RbAg₂F₃ in Pmmn, no. 59 by r²SCAN => r2SCAN gap without the coupling 0.72 eV
Sc8As3Te4Se in R-3m by r²SCAN => plasma frequency 3.10 eV, rms Fermi velocity 4.22 ×10⁵ m/s, resistivity times mean free path 23.1 ×10⁻¹⁶ Ω m², lowest plasma frequency 2.16 eV, highest plasma frequency 3.48 eV, resistivity times mean free path along best axis 18.6 ×10⁻¹⁶ Ω m²
In (101)/anatase-type TiO₂ (101) interface by r²SCAN+rVV10 (remark: this method failed a lab check: a work of adhesion's change between two substrates) => work of separation 0.55 J/m², work of adhesion (at most twice the metal's surface energy) 0.55 J/m², contact angle 87 degrees
TlAu3S2 in P-3m1, (21-30) surface by PBEsol => surface energy 0.17 J/m²
SiSeS in Cmmm by r²SCAN+rVV10 and r²SCAN => strongest infrared line 357 cm-1, strongest infrared line's intensity 450 km/mol, total infrared intensity 806 km/mol, highest polar longitudinal frequency 606 cm-1
CaV₄O₉ in P4/n, no. 85, 2p3/2 core orbital of calcium by HSE06 => binding energy from the valence band top 343.94 eV
AlAs, interstitial Cl (Clᵢ) diffusion, zinc-blende, 1+ charge state by CCSD(T) embedded in RPA+ (remark: not checked against measurements) => migration barrier (in all three dimensions) 1.23 eV
Mg4Sb2O9 in P-3c1, interstitial Sb by r²SCAN with HSE06 band edges (remark: further charges may be stable) => transition level above valence band (+5/+3) 1.81 eV, transition level below conduction band (+5/+3) 3.01 eV